Computed values

## Ba2BiZrO6 (P-1, No. 2)
DFT-r2SCAN results
nearest-neighbour bond length d(Zr–O): 2.09 Å
nearest-neighbour bond length d(Bi–O): 2.23 Å
nearest-neighbour bond length d(Ba–O): 2.75 Å

## Fe2(SeO3)3 (P63/m)
r²SCAN+U results
nearest-neighbour bond length d(Se–O): 1.69 Å
nearest-neighbour bond length d(Fe–O): 1.93 Å

## NpCo2Si2 (I4/mmm)
DFT-r2SCAN results
nearest-neighbour bond length d(Co–Si): 2.27 Å
nearest-neighbour bond length d(Np–Si): 3.02 Å

## Hf4Fe3Ni (Pmmm, No. 47)
DFT-r2SCAN results
nearest-neighbour bond length d(Hf–Fe): 2.69 Å
nearest-neighbour bond length d(Hf–Ni): 2.73 Å